DFT results

1. lithium orthogermanate (Cmcm, orthorhombic), O-site vacancy (VO), 8f site at (0, 0.2, 0.51), most favorable growth conditions for the defect: r2SCAN with HSE06 band edges (remark: further charges may be stable) formation energy (charge +2, Fermi level at VBM) -3.52 eV, formation energy (charge +1, Fermi level at VBM) -1.47 eV, formation energy (charge 0, Fermi level at VBM) 1.05 eV
2. In3AlSb4 (P-43m), interstitial In, in the growth that favours it most: r2SCAN+rVV10 with HSE06 band edges (remark: further charges may be stable) formation energy (charge +2, Fermi level at VBM) 1.41 eV, formation energy (charge +1, Fermi level at VBM) 1.25 eV, formation energy (charge 0, Fermi level at VBM) 2.08 eV